Simulation summary

Formula	Symmetry	System	Theory	OH adsorption energy (RPBE) [eV]	OOH adsorption energy (RPBE) [eV]	DFT-RPBE adsorption energy of OH relative to that of OOH [eV]
Cu3PdO6(001)	No. 10	slab: large	RPBE	1.37	4.27	-2.897